Calculated properties

monoclinic Cu(IO3)2·2H2O [P2_1/c, no. 14] was studied in r2SCAN+rVV10, where its rms atomic displacement of copper per Cartesian direction at 298 K equals 0.105 Å, its rms atomic displacement of hydrogen per Cartesian direction at 298 K equals 0.162 Å, its rms atomic displacement of iodine per Cartesian direction at 298 K equals 0.094 Å and its rms atomic displacement of oxygen per Cartesian direction at 298 K equals 0.122 Å. PdP2O7 [P21/c] was studied in r²SCAN, where its rms atomic displacement of palladium per Cartesian direction at 298 K equals 0.058 Å, its rms atomic displacement of phosphorus per Cartesian direction at 298 K equals 0.066 Å and its rms atomic displacement of oxygen per Cartesian direction at 298 K equals 0.090 Å. Within r²SCAN, hexagonal YMgIn [P-62m, no. 189] is found to have an rms atomic displacement of yttrium per Cartesian direction at 298 K of 0.092 Å, an rms atomic displacement of magnesium per Cartesian direction at 298 K of 0.102 Å and an rms atomic displacement of indium per Cartesian direction at 298 K of 0.091 Å. Within r²SCAN, Ag2Mn2GeS6 [C2/m] is found to have an rms atomic displacement of silver per Cartesian direction at 298 K of 0.198 Å, an rms atomic displacement of manganese per Cartesian direction at 298 K of 0.106 Å, an rms atomic displacement of germanium per Cartesian direction at 298 K of 0.099 Å and an rms atomic displacement of sulfur per Cartesian direction at 298 K of 0.099 Å. Sr2YAg5S6 [C2/m] was studied in r²SCAN, where its rms atomic displacement of silver per Cartesian direction at 298 K equals 0.160 Å, its rms atomic displacement of strontium per Cartesian direction at 298 K equals 0.107 Å, its rms atomic displacement of yttrium per Cartesian direction at 298 K equals 0.092 Å and its rms atomic displacement of sulfur per Cartesian direction at 298 K equals 0.107 Å. Within r2SCAN+rVV10, BiInTe [Pnma] is found to have an rms atomic displacement of bismuth per Cartesian direction at 298 K of 0.131 Å, an rms atomic displacement of indium per Cartesian direction at 298 K of 0.134 Å and an rms atomic displacement of tellurium per Cartesian direction at 298 K of 0.126 Å. orthorhombic Mg2PdO4 [Cmmm, no. 65] was studied in r²SCAN, where its rms atomic displacement of magnesium per Cartesian direction at 298 K equals 0.075 Å, its rms atomic displacement of palladium per Cartesian direction at 298 K equals 0.053 Å and its rms atomic displacement of oxygen per Cartesian direction at 298 K equals 0.070 Å. Within r2SCAN+rVV10, cubic Cs2LiTlCl6 [Fm-3m, no. 225] is found to have an rms atomic displacement of cesium per Cartesian direction at 298 K of 0.150 Å, an rms atomic displacement of lithium per Cartesian direction at 298 K of 0.196 Å, an rms atomic displacement of thallium per Cartesian direction at 298 K of 0.110 Å and an rms atomic displacement of chlorine per Cartesian direction at 298 K of 0.154 Å. Within r²SCAN, AgZn2AlSe4 [I-42m] is found to have an rms atomic displacement of silver per Cartesian direction at 298 K of 0.154 Å, an rms atomic displacement of zinc per Cartesian direction at 298 K of 0.120 Å, an rms atomic displacement of aluminum per Cartesian direction at 298 K of 0.101 Å and an rms atomic displacement of selenium per Cartesian direction at 298 K of 0.105 Å. cubic Ac2Zr2O7 [Fd-3m, no. 227] was studied in r²SCAN, where its rms atomic displacement of actinium per Cartesian direction at 298 K equals 0.078 Å, its rms atomic displacement of zirconium per Cartesian direction at 298 K equals 0.061 Å and its rms atomic displacement of oxygen per Cartesian direction at 298 K equals 0.081 Å. chalcopyrite GaAlAs2 was studied in r²SCAN, where its rms atomic displacement of gallium per Cartesian direction at 298 K equals 0.091 Å, its rms atomic displacement of aluminum per Cartesian direction at 298 K equals 0.090 Å and its rms atomic displacement of arsenic per Cartesian direction at 298 K equals 0.084 Å. Within r2SCAN+rVV10, hexagonal Na3Sr3GaP4 [P6_3mc, no. 186] is found to have an rms atomic displacement of sodium per Cartesian direction at 298 K of 0.154 Å, an rms atomic displacement of strontium per Cartesian direction at 298 K of 0.103 Å, an rms atomic displacement of gallium per Cartesian direction at 298 K of 0.091 Å and an rms atomic displacement of phosphorus per Cartesian direction at 298 K of 0.098 Å.